DFT results

crystal & space group & theory & result \\
\hline
La2PdAu3Sn4 & P-4m2 & DFT (r2SCAN) & Au 5d electron count per atom (filled states) 9.6; DOS-weighted average of E − EF over occupied Au 5d states -5.31 eV; Sn 5s electron count per atom (filled states) 1.5; DOS-weighted average of E − EF over occupied Sn 5s states -7.65 eV; Sn 5p electron count per atom (filled states) 2.9; DOS-weighted average of E − EF over occupied Sn 5p states -3.24 eV \\
Pd9Pt2Zn & P4/mmm, No. 123 & DFT (r2SCAN) & Pd 4d electron count per atom (filled states) 9.3; DOS-weighted average of E − EF over occupied Pd 4d states -2.65 eV; Pt 5d electron count per atom (filled states) 9.0; DOS-weighted average of E − EF over occupied Pt 5d states -2.92 eV; Zn 3d electron count per atom (filled states) 10; DOS-weighted average of E − EF over occupied Zn 3d states -6.94 eV \\
AgPt2Si4 & R-3m, No. 166 & DFT (r2SCAN) & Pt 5d electron count per atom (filled states) 8.9; DOS-weighted average of E − EF over occupied Pt 5d states -5.33 eV; Ag 4d electron count per atom (filled states) 9.7; DOS-weighted average of E − EF over occupied Ag 4d states -5.07 eV; Si 3p electron count per atom (filled states) 2.7; DOS-weighted average of E − EF over occupied Si 3p states -4.40 eV \\
Hf3N6NbZr2 & C2/m, No. 12 & DFT (r2SCAN) & Hf 5d electron count per atom (filled states) 2.3; DOS-weighted average of E − EF over occupied Hf 5d states -5.17 eV; Zr 4d electron count per atom (filled states) 2.5; DOS-weighted average of E − EF over occupied Zr 4d states -4.42 eV; Nb 4d electron count per atom (filled states) 3.8; DOS-weighted average of E − EF over occupied Nb 4d states -3.30 eV \\